Simulation summary

When YNi3 on In2AsP(110) is calculated with DFT (r2SCAN), the interfacial energy σ is -0.27 J/m².
We ran DFT (r2SCAN) on Pt3In on Cd2SeTe(110) and found that its interfacial energy σ is 0.75 J/m².
When a film of YGa2 on GaAs (110) is calculated with DFT (r2SCAN), the interfacial energy σ is 0.51 J/m².
We ran DFT (r2SCAN) on a film of TiSi on AlGaSb2 (110) and found that its interfacial energy σ is 0.98 J/m².
When Y3Ge5 on c-BN(001) is calculated with DFT (r2SCAN), the interfacial energy σ is 3.68 J/m².
When Be on H-terminated diamond(110) is calculated with DFT (r2SCAN), the interfacial energy σ is 0.87 J/m².
We ran DFT (r2SCAN) on Be on AlAs(001) and found that its interfacial energy σ is 1.67 J/m².
When TiAl on F-terminated diamond(111) is calculated with DFT (r2SCAN), the interfacial energy σ is -4.02 J/m².
We ran DFT (r2SCAN) on a film of NbTe2 on Si (111) and found that its interfacial energy σ is 0.88 J/m².
When HfRu on AlN(0001) is calculated with DFT (r2SCAN), the interfacial energy σ is 2.47 J/m².
We ran DFT (r2SCAN) on a film of RhGe on ZnS (110) and found that its interfacial energy σ is 1.44 J/m².
When a film of Er3Si5 on BAs (001) is calculated with DFT (r2SCAN), the interfacial energy σ is 0.29 J/m².
We ran DFT (r2SCAN) on a film of VSi2 on CdZnTe2 (001) and found that its interfacial energy σ is 1.60 J/m².
When a film of TiNi on c-BN (001) is calculated with DFT (r2SCAN), the interfacial energy σ is 2.73 J/m².
When HfN on GaAs(110) is calculated with DFT (r2SCAN), the interfacial energy σ is 1.24 J/m².
We ran DFT (r2SCAN) on a film of LaSn3 on AlGaN2 (10-10) and found that its interfacial energy σ is 0.67 J/m².
We ran DFT (r2SCAN) on NbRh on Si(001) and found that its interfacial energy σ is -0.54 J/m².
We ran DFT (r2SCAN) on a film of Pd3B on AlGaN2 (10-10) and found that its interfacial energy σ is 1.73 J/m².
When a film of PtCoO2 on β-Ga2O3 (010) is calculated with DFT (r2SCAN), the interfacial energy σ is 0.65 J/m².
We ran DFT (r2SCAN) on a film of ScSi on Si (111), with Sn segregation and found that its interfacial energy σ is 1.04 J/m².
When a film of TiRu on GaN (0001) is calculated with DFT (r2SCAN), the interfacial energy σ is 1.90 J/m².
When a film of HfRh on AlGaN2 (10-10) is calculated with DFT (r2SCAN), the interfacial energy σ is 0.07 J/m².
When a film of TaB2 on InAlAs2 (001) is calculated with DFT (r2SCAN), the interfacial energy σ is 1.37 J/m².
When ScRh3 on CdZnTe2(001) is calculated with DFT (r2SCAN), the interfacial energy σ is 0.18 J/m².